1. LiZrPtIn in F-43m, No. 216: MACE-MPA-0 (machine-learned potential) volume 17.4 Å³/atom